Computed values

DFT (r2SCAN) predicts that Ca2Ta15O32 (R-3) has an RMS Fermi velocity v<sub>F</sub>,rms of 0.81 10⁵ m/s, a ħω_p,a of 0.60 eV, an ω<sub>p</sub> (E ∥ b) of 0.60 eV and a plasma frequency ω<sub>p</sub> along c of 0.55 eV.